First-principles data

Formula	Space group	Functional	Result
WZrSe3Te	P-3m1	rev-vdW-DF2	unit-cell volume (Z = 2) 288.1 Å³
MgSnN2	R-3m	GGA-PBEsol	unit-cell volume (hexagonal axes) 134.7 Å³; number of atoms in the cell 12
LiCuHgPbTe4	I-4	HSE	unit-cell volume 517.0 Å³; number of atoms in the cell 16; volume per atom 32.31 Å³
KSnGeH	P3m1	HSE	unit-cell volume (4 atoms) 102.4 Å³
ScPdNiGa	F-43m	r²SCAN	unit-cell volume (Z = 4) 235.9 Å³
La2FeTiSiN3	P21/m	r²SCAN	unit-cell volume 252.8 Å³; number of formula units Z 2; volume per atom 15.80 Å³
KInBr2	P-3m1	LDA	unit-cell volume 132.5 Å³; number of atoms in the cell 4
dicalcium pyrophosphate	C2/m	optB88-vdW+U	unit-cell volume 289.2 Å³; number of formula units Z 2
TiGa	Amm2	GGA-PBEsol	unit-cell volume (Z = 6) 183.0 Å³
CaRu2Zn2B	P4/mmm	OFR2	unit-cell volume (6 atoms) 93.51 Å³
Ag3TaTe4	P-43m	r2SCAN+rVV10	unit-cell volume 256.3 Å³; number of formula units Z 1; volume per atom 32.04 Å³
TaTi3Zn2Si2	Cmme	PET-MAD-S 1.6 (machine-learned potential)	unit-cell volume (32 atoms) 477.9 Å³
In2GaP3	Imm2	GGA-PBEsol	unit-cell volume (Z = 2) 282.1 Å³
Hf4Zr4CN	C2/m	r²SCAN	unit-cell volume 377.4 Å³; number of formula units Z 2; volume per atom 18.87 Å³
NiAs-type beryllium telluride	P63/mmc	GGA-PBEsol	unit-cell volume (4 atoms) 74.80 Å³
Ta2MoN3	P-6m2	r²SCAN	unit-cell volume (Z = 1) 63.38 Å³; volume per atom 10.56 Å³